DFT results

Sr2LaRuO6 (No. 148) was studied in LDA (remark: other calculations of this phase find no net moment), where its magnetic moment per formula unit equals 3.00 μB.
ReGaSi (Fdd2) was studied in r²SCAN+rVV10, where its net magnetic moment equals 0.00 μB per formula unit.
TcAsP3 (No. 2) was studied in r²SCAN, where its total magnetic moment equals 0.00 μB/formula unit.
CaRu2HfO6 (No. 155) was studied in GGA-PBEsol (remark: another spin order may be lower), where its total magnetic moment equals 1.44 μB per formula unit.
MoIr (No. 123) was studied in r²SCAN, where its magnetic moment per formula unit equals 0.00 μB.
V2OF7 (No. 8) was studied in r²SCAN+U+rVV10, where its magnetic moment per formula unit equals 1.0 μB.
Hf8CoPd3 (No. 123) was studied in r²SCAN, where its magnetic moment equals 0.00 μB/formula unit.
zinc-blende CdSe (F-43m) was studied in HSE06+D3, where its net moment per formula unit equals 0.00 μB.
V2GaAl2 (No. 15) was studied in r²SCAN, where its total spin moment equals 0.00 μB/formula unit.
Within r²SCAN, Ti3N4 (titanium(IV) nitride) (No. 164) is found to have a total spin moment of 0.00 μB per formula unit.
Ti6IrSn (No. 200) was studied in r²SCAN, where its magnetic moment equals 0.00 μB per formula unit.
Within BLYP, Fe3Al (triiron aluminide) (No. 194) is found to have a total magnetic moment of 6.54 μB per formula unit.
Within HSE, Gd3AlO (No. 115) is found to have a M_tot per f.u. of 0.00 Bohr magnetons.
Within r²SCAN, YPO4 (yttrium phosphate) (No. 88) is found to have a total spin moment per formula unit of 0.00 μB.
YCrCo4 (No. 71) was studied in GGA-PBE (remark: another spin order may be lower), where its magnetic moment per formula unit equals 6.31 μB.
Within r²SCAN, Al3C2 (No. 12) is found to have a net magnetic moment of 0.00 μB/formula unit.
RuOs (No. 187) was studied in r²SCAN, where its magnetic moment equals 0.00 μB/formula unit.
Within HSE, TiCrO4 (No. 31) is found to have a magnetic moment per formula unit of 2.00 μB.
CuAlSe2 (copper aluminum diselenide) (No. 26) was studied in r²SCAN+rVV10, where its magnetic moment equals 0.00 μB per formula unit.
HfTi4Mn2 (No. 166) was studied in r²SCAN, where its magnetic moment per formula unit equals 0.00 μB.
Within r²SCAN, RhZn2 (Cmcm) is found to have a total spin moment of 0.00 μB/formula unit.
Within r²SCAN+rVV10, Cs4NaIn2TaS8 (No. 137) is found to have a total magnetic moment of 0.00 μB per formula unit.
Zr6ZnGa (No. 123) was studied in r²SCAN, where its total magnetic moment equals 0.00 μB per formula unit.
Within r²SCAN+U, CaCo2Mn2O8 (No. 44) (remark: the magnetic order is undecided) is found to have a magnetic moment of 6.00 μB/formula unit.
Within r²SCAN, LaCu3Si2 (No. 191) (remark: the magnetic order is undecided) is found to have a total magnetic moment of 0.16 μB per formula unit.
FeCoNi (Imm2) was studied in LDA, where its magnetic moment per formula unit equals 4.38 μB.
Within r²SCAN, Ba3SiO (No. 221) is found to have a net moment per formula unit of 0.00 μB.
Ba2HfOF6 (C2/c) was studied in r²SCAN, where its net moment equals 0.00 μB/formula unit.
Within r²SCAN+rVV10, C36H34CoN2O6 (No. 2) is found to have a net moment per formula unit of 3.00 μB.
Within r²SCAN+U, Rb3Mo2O8 (C2/c) (remark: the magnetic order is undecided) is found to have a total spin moment per formula unit of 1.00 μB.
LaPdCd2 (Cmcm) was studied in r²SCAN, where its total spin moment equals 0.00 μB/formula unit.
VO2(B) (C2/m) was studied in HSE03, where its net magnetic moment equals 1.00 μB/formula unit.